cubic YPd3 (111) with a cubic Na (111) overlayer was studied in r2SCAN+rVV10, where its work of separation equals 1.57 J/m², its shortest distance across equals 2.85 Å and its contact potential equals -1.52 eV. Within r2SCAN+rVV10 shifted to the HSE06 gap, triclinic C11H15N3OS in P-1, no. 2 is found to have a refractive index at long wavelengths of 1.76, an electronic permittivity of 3.10, a refractive index at 589 nm of 1.81, a birefringence at long wavelengths of 0.397, a birefringence at 589 nm of 0.476 and a Abbe number of 18. Within GGA-PBEsol, MnPt2Al in Cmmm (+2% biaxial strain in the (010) plane) (remark: not the ground state; doubtful) is found to have a magnetocrystalline anisotropy (positive for an easy axis) of -0.198 meV/atom and a magnetocrystalline anisotropy per volume (positive for an easy axis) of -2.199 MJ/m³. Fe3Pd5 in P4/mmm was studied in r2SCAN meta-GGA, where its elastic constant (C11) equals 289 GPa, its elastic constant (C12) equals 98.3 GPa, its elastic constant (C13) equals 145 GPa, its elastic constant (C33) equals 248 GPa, its elastic constant (C44) equals 85.9 GPa and its elastic constant (C66) equals 34.3 GPa. Within r2SCAN meta-GGA, rhombohedral AlScO3 in R3m, no. 160 is found to have an energy of formation of -3.53 eV per atom. AuAg2Zn in I-4m2 (on the lattice of AuCu2Zn) was studied in LAK, where its density of states within about 0.2 eV of the Fermi level equals 0.240 states/eV per atom and its mean Fermi velocity equals 13.91 10⁵ m/s. O_Te in monoclinic GaBiTe in Cm, no. 8 (2a (0.78, 0, 0.21), allowed μ_i giving the lowest defect ΔH_f) was studied in r2SCAN+rVV10 with HSE06 band edges, where its formation energy with Fermi level in mid gap equals 1.40 eV. tetragonal In3Rh4Mg in I4/mmm, no. 139 was studied in r2SCAN meta-GGA, where its interband ε2 (0.5 eV) equals 16, its interband ε2 (0.75 eV) equals 20, its interband ε2 (1 eV) equals 26, its interband ε2 (1.25 eV) equals 25, its interband ε2 (1.5 eV) equals 22 and its interband ε2 (2 eV) equals 19. Within r2SCAN meta-GGA, cubic Ni4MnTa in F-43m, no. 216 is found to have a shear modulus of 122 GPa, a Young's modulus of 308 GPa, a Poisson ratio of 0.26, a density of 10.8 g/cm³, a hydrostatic bulk modulus of 217 GPa and a universal anisotropy index of 0.10. GdMnO3 in Pnma was studied in r2SCAN meta-GGA, where its net moment equals 0.60 μB per atom. Zn_i in 6H-ZnS (Δμ at the growth limit of lowest defect ΔH_f) was studied in r2SCAN with HSE06 band edges (remark: further charges may be stable), where its formation energy with Fermi level at valence band top (charge +2) equals -1.29 eV, its formation energy with Fermi level at valence band top (charge +1) equals 0.97 eV and its formation energy with Fermi level at valence band top (charge 0) equals 3.36 eV. Within r2SCAN meta-GGA, a (110)-oriented tetragonal Rh5Ta4 surface in I4/mmm, no. 139 (2 Ta termination above Rh) is found to have a work function of 4.37 eV. Within r2SCAN meta-GGA, rhombohedral Ca6N2Se3 in R-3c, no. 167 is found to have a rms displacement at 298 K (Ca, c) of 0.094 Å, a rms displacement at 298 K (Ca, perpendicular to c) of 0.099 Å, a rms displacement at 298 K (N, c) of 0.076 Å, a rms displacement at 298 K (N, perpendicular to c) of 0.090 Å, a rms displacement at 298 K (Se, c) of 0.097 Å and a rms displacement at 298 K (Se, perpendicular to c) of 0.089 Å. Within r2SCAN meta-GGA, triclinic Sn4TiO10 in P-1, no. 2 is found to have a highest polar longitudinal frequency of 770 cm-1. Within r2SCAN meta-GGA, tetragonal BeZn4S5 in I-4m2, no. 119 is found to have an electronic permittivity by r2SCAN of 5.34. cubic RbCl (100) with an orthorhombic Ag3Sn (001) overlayer was studied in r2SCAN+rVV10, where its shortest distance across equals 2.96 Å and its interface dipole equals 1.18 eV. Within HSE06 hybrid DFT, monoclinic YbNaCl4 in P2/c, no. 13 is found to have a calculated least direct gap of 3.25 eV. CuMgF6 in R-3 was studied in r2SCAN meta-GGA, where its elastic constant (C15) equals -8.2 GPa. Mn7Ir5 in Pmmm was studied in r2SCAN with spin-orbit coupling, self-consistent, where its self-consistent anisotropy constant K in r2SCAN equals 0.46 MJ/m³ and its self-consistent anisotropy energy per magnetic atom in r2SCAN equals 0.067 meV. orthorhombic Ge3Te2Se in Pmmn, no. 59 was studied in r2SCAN+rVV10, where its mean Bader charge (Ge) equals 0.52 e, its mean Bader charge (Te) equals -0.43 e and its mean Bader charge (Se) equals -0.69 e. Within r2SCAN+rVV10, orthorhombic TaLiFr2Se4 in Fddd, no. 70 is found to have a field gradient Vzz (Fr) of 14.9 ×10²¹ V/m², a field gradient's asymmetry (Fr) of 0.88, a field gradient Vzz (Li) of -0.048 ×10²¹ V/m², a field gradient's asymmetry (Li) of 0.35, a quadrupole coupling size (Li) of 0.046 MHz and a highest NQR line (Li) of 0.023 MHz. monoclinic BiBaLiSe3 in P21/m, no. 11 was studied in r2SCAN+rVV10, where its electron mass (along b) equals 0.15 m_e, its electron mass (along a) equals 0.45 m_e and its electron mass (normal to the ab plane) equals 25 m_e. tetragonal Rb2CsAsS4 in I-42m, no. 121 was studied in r2SCAN+rVV10 shifted to the HSE06 gap, where its refractive index at long wavelengths equals 1.85, its electronic permittivity equals 3.44, its refractive index at 589 nm equals 1.91, its birefringence at long wavelengths equals 0.021, its birefringence at 589 nm equals 0.022 and its Abbe number equals 21. Within r2SCAN with HSE06 band edges, interstitial Pd in La2Pd2O5 in P42/m (in the growth that favours it most) (remark: further charges may be stable) is found to have a formation energy with Fermi level in mid gap of 3.26 eV. Within PET-OMat-S (machine-learned potential), rhombohedral Hg2Pb3Se2Te3 in R3m, no. 160 is found to have a volume of 30.8 Å³ per atom. a (110)-oriented orthorhombic Zr4BC surface in Imma, no. 74 was studied in r2SCAN meta-GGA, where its surface energy equals 1.74 J/m². Within r2SCAN meta-GGA, a (101)-oriented tetragonal Ga2MgGeN4 surface in I-42m, no. 121 (a half layer of Mg termination above N, from the bulk band edges) is found to have a surface electron affinity of 2.95 eV. Within r2SCAN+rVV10, a-As–Sb–Se (50 at.% As, 14 at.% Sb and 36 at.% Se) (remark: a learned potential made the glass; its conductivities tend to be high) is found to have a Cahill-Pohl minimum thermal conductivity at 300 K of 0.28 W/(m K), a Cahill-Pohl minimum thermal conductivity at high temperature of 0.28 W/(m K), a longitudinal speed of sound of 2.28 km/s and a transverse speed of sound of 1.22 km/s. thortveitite-type V2Cd2O7 was studied in HSE06 hybrid DFT, where its electronic permittivity equals 3.88, its lowest optical vibration at Γ equals 78 cm⁻¹ and its highest vibration at Γ, with the longitudinal shift equals 1015 cm⁻¹. H_i in rhombohedral AlCu6Pd12 in R-3, no. 148 was studied in r2SCAN meta-GGA, where its binding energy of one added H atom equals 0.06 eV, its volume that one added H atom takes up equals 3.0 Å³ and its change of the cell's net moment with one H atom added equals 0.00 μB. Pd4AuSe in C2/c was studied in r2SCAN meta-GGA, where its energy of formation equals -0.09 eV per atom. Within r2SCAN meta-GGA, orthorhombic Pd3SrGe2 in Imma, no. 74 is found to have a reflectance (450 nm) of 43 %, a reflectance (550 nm) of 51 %, a reflectance (633 nm) of 46 % and a reflectance (650 nm) of 45 %.